r2SCAN+rVV10 run on Cs3PdCl5 (space group P4/mbm) finished: E_hull = 12 meV per atom, atomization energy per atom = 3.31 eV atom⁻¹, density ρ = 3.71 g/cm³
r2SCAN+rVV10 run on Ra4PbSe5 (space group I4) finished: E_hull = 17 meV per atom, atomization energy per atom = 4.25 eV atom⁻¹, density ρ = 6.65 g/cm³, spin-orbit-corrected formation energy per atom = -1.898 eV atom⁻¹
r2SCAN run on EuIn2Sn (space group P4/mmm) finished: total magnetic moment per atom = 0.00 μB per atom
r2SCAN run on Ti4PN3 (space group P63/mmc) finished: hyperbolic window width = 0.00 eV, mean imaginary part of the interband dielectric function from 800 to 2500 nm = 58
r2SCAN run on Rb3GdV2O8 (space group P-3m1) finished: E_hull = 0.0 meV per atom, atomization energy per atom = 5.51 eV atom⁻¹, density ρ = 4.30 g/cm³
HSE06 run on w-aluminium nitride, defect pair of C on the N site and Mg on the Al site (remark: C_N–Mg_Al(+5) can rearrange into a lower defect; C_N–Mg_Al(+5) may not be converged; C_N(+5) may not be converged) finished: association energy (positive = bound) for Fermi level at the valence band maximum = 2.89 eV
r2SCAN+SOC run on BaMgSnSb2 (space group Cmc21), electron carriers (remark: The undoped crystal's own electrons and holes change the coefficient by 10 μV/K or more up to 10²⁰ per cm³ at 300 K, up to 10²⁰ at 600 K and up to 10²⁰ at 900 K, and the second set's often at heavier doping and lower temperature too. Those values hang on the overlap, and on giving electrons and holes the same relaxation time. r2SCAN can close a real gap. HSE06 gives these bands no gap) finished: absolute Seebeck coefficient S(T = 900 K) at doping level N = 1e+18 cm⁻³ = -20 uV/K, absolute Seebeck coefficient S(T = 900 K) at doping level N = 1e+19 cm⁻³ = -20 uV/K, absolute Seebeck coefficient S(T = 900 K) at doping level N = 1e+20 cm⁻³ = -25 uV/K, absolute Seebeck coefficient S(T = 900 K) at doping level N = 1e+21 cm⁻³ = -42 uV/K
r2SCAN+rVV10 run on LiAgSn2Cl6 (space group R3) finished: hole effective mass m_h* in the (001) plane = 5.0 m0, m_h* (∥ c) = 8.5 m0
r2SCAN shifted to the HSE06 gap run on CsRbGeO2S (space group C2/m) finished: zero-frequency electronic refractive index = 1.77, high-frequency relative permittivity = 3.12, index of refraction at 589 nm = 1.80, optical birefringence (λ → ∞) = 0.147, birefringence at 589 nm = 0.166, V_d = 31
r2SCAN+rVV10 run on Sr4GaSb4 (space group P42/nmc) finished: occupied Sb 5p band centre relative to E_F = -1.26 eV
r2SCAN run on CaAcOsO6 (space group P312) finished: total magnetic moment per atom = 0.11 μB per atom
r2SCAN run on KHSi2O5 (space group Pnma) finished: shear elastic modulus = 25.0 GPa, Young's modulus = 61.7 GPa, Poisson's ratio (μ) = 0.23, density ρ = 2.43 g/cm³, bulk modulus under hydrostatic loading = 37.2 GPa, universal anisotropy index A^U = 0.57; vs experimental value: KHSi2O5 (phase not stated): density = 2.417 g/cm³ (orthorhombic)
PET-OMat-S (machine-learned potential) run on LaCoNiP2 (space group I-4m2), -1% biaxial strain in the (001) plane finished: E_strain = 1.374 meV per atom, mean in-plane normal stress in the tension-positive convention = -1.370 GPa
r2SCAN run on Sc2AgGa2 (space group C2/m) finished: CIE 1976 lightness = 74, colour parameter a* = 0.00, yellowness (b*) = 6, chroma in the CIE L*a*b* colour space = 6
PBEsol on HSE06 bands run on β-yttrium(III) fluoride, electron carriers (remark: Along at least one direction, the mobility isn't converged; At their thermal speed the carriers would travel less than 0.5 nm between collisions, so transport in bands, which the calculation assumes, doesn't hold) finished: effective density of states (300 K) = 48 ×10¹⁹ per cm³, calculated Seebeck coefficient S at room temperature and 1 × 10¹⁸ cm⁻³ = -680 uV/K, modeled maximum power factor at room temperature = 2.4 μW/(cm K²), high-frequency relative permittivity = 2.50, static dielectric constant ε_0 = 11.9, energy of the highest-frequency phonon mode = 65 meV
r2SCAN run on InSb3(PO4)6 (space group Pc) finished: mean In Bader volume = 11.2 Å3, mean Sb Bader volume = 8.4 Å3, mean P Bader volume = 2.7 Å3, mean O Bader volume = 15.8 Å3
r2SCAN run on alpha-trisilicon tetranitride, (0001) face, outermost layer 3 N, subsurface 3 Si and, on the other side, outermost layer 3 N, subsurface Si3N finished: surface energy averaged over both terminations = 2.74 J m⁻², energy of occupied surface states above the valence band maximum = 0.43 eV, onset of empty surface states below the bulk CB edge = 1.70 eV, average tensile surface stress (τ_11 + τ_22)/2 = -0.5 N/m; vs experimental value: Si3N4 (phase not stated): mean surface energy = 1.8 J/m² (clean powder)
r2SCAN+rVV10 run on C16Cl6F4 (space group P21/c) finished: atomic volume = 13.9 Å³ per atom
revPBE run on hcp technetium (space group P63/mmc) finished: unit cell dimension a = 2.761 Å, cell length c = 4.416 Å; vs experimental value: a = 2.741, c = 4.397 Å (hcp, 298 K)
r2SCAN run on NbAuGa (space group P21/m) finished: worst-axis ρ_0λ = 22.7 ×10⁻¹⁶ Ω m²
r2SCAN run on TiSnO4 (space group Cmmm) finished: occupation n_3d per Ti atom = 1.9, Ti 3d-band center vs. VBM (occupied states) = -3.41 eV, occupation n_5s per Sn atom = 0.6, Sn 5s-band center vs. VBM (occupied states) = -6.77 eV, occupation n_5p per Sn atom = 0.8, Sn 5p-band center vs. VBM (occupied states) = -4.25 eV
r2SCAN run on Ta4V3 (space group P6/mmm) finished: ΔH_f = -0.04 eV atom⁻¹
r2SCAN+rVV10 run on TiO2(110) (rutile type)/Al(001) interface finished: interlayer distance at the interface = 1.39 Å
PET-MAD-S 1.6+D3(BJ) (machine-learned potential) run on NaIBr6 (space group R-3) finished: softest optical mode frequency at q = 0 (negative if unstable) = 43.58 1/cm
r2SCAN run on Na2PbSnCl6 (space group R3) finished: softest optical mode frequency at q = 0 (negative if unstable) = 52.42 1/cm
PBEsol run on Ta4WCr (space group P4/mmm) (remark: without LO-TO splitting) finished: highest Γ-point phonon frequency = 237 1/cm
r2SCAN+U+rVV10 run on CsCdMnCl6 (space group C2) finished: ΔH_f = -1.52 eV atom⁻¹
r2SCAN+rVV10 run on Y5AgTe4 (space group I4/m), (001) face, outermost layer Y5AgTe4, subsurface Y5AgTe4 finished: outward relaxation of surface Te atoms relative to the slab center = 0.27 Å, outward relaxation of surface Ag atoms relative to the slab center = -0.18 Å
r2SCAN+rVV10 run on C10H18MgN12O6 (space group P-1) finished: elastic modulus c24 = 0.4 GPa, elastic modulus c25 = -2.0 GPa, elastic modulus c26 = 0.9 GPa, elastic modulus c34 = 5.5 GPa, elastic modulus c35 = -1.8 GPa, elastic modulus c36 = 10.9 GPa
r2SCAN+rVV10 run on C9H10O4 (space group P-1) finished: shear elastic modulus = 7.3 GPa, Young's modulus = 19.0 GPa, Poisson's ratio (μ) = 0.30, density ρ = 1.55 g/cm³, bulk modulus under hydrostatic loading = 14.4 GPa, universal anisotropy index A^U = 4.3
r2SCAN+D3(BJ) run on In6TeS2Se3 (space group Cm), neutral Te-on-S antisite (site 2 of 2), 36-atom cell, from the pure elements finished: defect formation enthalpy ΔH_f = 0.73 eV
r2SCAN run on InGa2AlSb4 (space group Cm) finished: softest optical mode frequency at q = 0 (negative if unstable) = 40.45 1/cm